First-principles data

r2SCAN predicts that orthorhombic AlCa2 (space group Pnma) has an average Bader volume of Ca of 17.6 Å3 and an average Bader volume of Al of 56.5 Å3.
r2SCAN+rVV10 predicts that K5Pb3As3 (space group Pnma) has an average Bader volume of K of 24.1 Å3, an average Bader volume of Pb of 39.9 Å3 and an average Bader volume of As of 46.6 Å3.
r2SCAN predicts that YMgNi2Ge2 (space group P-3m1) has an average Bader volume of Y of 15.8 Å3, an average Bader volume of Mg of 5.2 Å3, an average Bader volume of Ni of 16.6 Å3 and an average Bader volume of Ge of 21.8 Å3.
r2SCAN gives hexagonal La5Si3C (space group P63/mcm) an average Bader volume of La of 24.0 Å3, an average Bader volume of Si of 35.1 Å3 and an average Bader volume of C of 18.5 Å3.
r2SCAN predicts that Pb(N3)Br (space group Pnma) has an average Bader volume of Pb of 23.4 Å3, an average Bader volume of N of 12.9 Å3 and an average Bader volume of Br of 33.3 Å3.
r2SCAN+rVV10 predicts that trigonal TlNa3Cl6 (space group P-31c) has an average Bader volume of Na of 9.3 Å3, an average Bader volume of Tl of 17.5 Å3 and an average Bader volume of Cl of 34.1 Å3.
r2SCAN gives tetragonal GaCuTi2 (space group P4/mmm) an average Bader volume of Ti of 11.6 Å3, an average Bader volume of Cu of 17.4 Å3 and an average Bader volume of Ga of 19.2 Å3.
r2SCAN predicts that tetragonal Al4CoLa2Ge2 (space group I4/mmm) has an average Bader volume of La of 24.1 Å3, an average Bader volume of Co of 31.1 Å3, an average Bader volume of Al of 10.1 Å3 and an average Bader volume of Ge of 30.6 Å3.
r2SCAN+rVV10 gives triclinic C28H32CdN2O4P2S4 (space group P-1) an average Bader volume of S of 32.5 Å3.
r2SCAN predicts that orthorhombic Ir5RhV2 (space group Amm2) has an average Bader volume of V of 8.5 Å3, an average Bader volume of Rh of 13.9 Å3 and an average Bader volume of Ir of 15.8 Å3.
r2SCAN predicts that Sc2ZrInO (space group P4/mmm) has an average Bader volume of Sc of 12.4 Å3, an average Bader volume of Zr of 18.3 Å3, an average Bader volume of In of 33.9 Å3 and an average Bader volume of O of 11.5 Å3.
r2SCAN gives LaZn2Al5 (space group Immm) an average Bader volume of La of 23.6 Å3, an average Bader volume of Zn of 23.4 Å3 and an average Bader volume of Al of 15.8 Å3.
r2SCAN gives SrRhF5 (space group P21/c) an average Bader volume of Sr of 16.5 Å3, an average Bader volume of Rh of 11.9 Å3 and an average Bader volume of F of 13.2 Å3.
r2SCAN gives orthorhombic BiCm3O7 (space group Cmcm) an average Bader volume of Bi of 13.1 Å3, a Bader basin volume averaged over Cm sites of 17.4 Å3 and an average Bader volume of O of 14.2 Å3.
r2SCAN+rVV10 gives triclinic C20H16N6O8S2 (space group P-1) an average Bader volume of C of 9.1 Å3, an average Bader volume of H of 4.3 Å3, an average Bader volume of O of 16.3 Å3, an average Bader volume of N of 12.3 Å3 and an average Bader volume of S of 25.0 Å3.
r2SCAN predicts that ScZr3Co2 (space group Pmc21) has an average Bader volume of Sc of 12.4 Å3, an average Bader volume of Zr of 18.6 Å3 and an average Bader volume of Co of 23.1 Å3.
r2SCAN predicts that BaPtSn3 (space group I4mm) has an average Bader volume of Ba of 27.3 Å3, an average Bader volume of Pt of 28.1 Å3 and an average Bader volume of Sn of 26.8 Å3.
r2SCAN+rVV10 gives monoclinic AuTe2Se (space group C2/m) an average Bader volume of Au of 22.4 Å3, an average Bader volume of Te of 26.1 Å3 and an average Bader volume of Se of 26.4 Å3.
r2SCAN predicts that Ca2AgZn4Ge3 (space group P-4m2) has an average Bader volume of Ca of 14.4 Å3, an average Bader volume of Ag of 21.8 Å3, an average Bader volume of Zn of 16.6 Å3 and an average Bader volume of Ge of 24.4 Å3.
r2SCAN+rVV10 gives SbH3F8 (space group P21) an average Bader volume of Sb of 8.3 Å3, an average Bader volume of H of 1.0 Å3 and an average Bader volume of F of 15.1 Å3.
r2SCAN gives orthorhombic ZrScB4 (space group Immm) an average Bader volume of Sc of 9.3 Å3, an average Bader volume of Zr of 12.0 Å3 and an average Bader volume of B of 9.9 Å3.
r2SCAN predicts that Sr3Ga2GeSi (space group Imm2) has an average Bader volume of Sr of 21.4 Å3, an average Bader volume of Ga of 25.4 Å3, an average Bader volume of Ge of 37.9 Å3 and an average Bader volume of Si of 37.4 Å3.
r2SCAN predicts that hexagonal Sn3Ti5 (space group P63/mcm) has an average Bader volume of Ti of 13.4 Å3 and an average Bader volume of Sn of 28.2 Å3.
r2SCAN predicts that orthorhombic FeSc2B6 (space group Pbam) has an average Bader volume of Sc of 9.0 Å3, an average Bader volume of Fe of 10.0 Å3 and an average Bader volume of B of 8.8 Å3.
r2SCAN gives monoclinic ReCaSr2O6 (space group P21/c) an average Bader volume of Sr of 16.6 Å3, an average Bader volume of Ca of 11.0 Å3, an average Bader volume of Re of 9.2 Å3 and an average Bader volume of O of 14.0 Å3.
r2SCAN predicts that tetragonal RhHfCa (space group P4/nmm) has an average Bader volume of Ca of 16.9 Å3, an average Bader volume of Hf of 17.2 Å3 and an average Bader volume of Rh of 39.4 Å3.
r2SCAN+rVV10 predicts that Rb4PaU3S8 (space group R-3m) has an average Bader volume of Rb of 27.2 Å3, an average Bader volume of Pa of 21.2 Å3, an average Bader volume of U of 21.7 Å3 and an average Bader volume of S of 31.2 Å3.
r2SCAN predicts that orthorhombic Sc4ZnSe3 (space group Cmmm) has an average Bader volume of Zn of 28.5 Å3, an average Bader volume of Sc of 11.8 Å3 and an average Bader volume of Se of 29.3 Å3.
r2SCAN+rVV10 predicts that triclinic C9H9Br3N2O3 (space group P-1) has an average Bader volume of C of 8.1 Å3, an average Bader volume of H of 5.6 Å3, an average Bader volume of O of 16.5 Å3, an average Bader volume of N of 12.8 Å3 and an average Bader volume of Br of 35.0 Å3.
r2SCAN predicts that Y6Ru2Ga (space group Immm) has an average Bader volume of Y of 20.6 Å3, an average Bader volume of Ru of 32.8 Å3 and an average Bader volume of Ga of 38.8 Å3.
r2SCAN predicts that monoclinic PdMn4S8 (space group C2/m) has an average Bader volume of Mn of 9.3 Å3, an average Bader volume of Pd of 15.6 Å3 and an average Bader volume of S of 22.4 Å3.
r2SCAN gives tetragonal AlTlLi2O4 (space group I-42m) an average Bader volume of Li of 3.0 Å3, an average Bader volume of Tl of 18.5 Å3, an average Bader volume of Al of 3.6 Å3 and an average Bader volume of O of 16.0 Å3.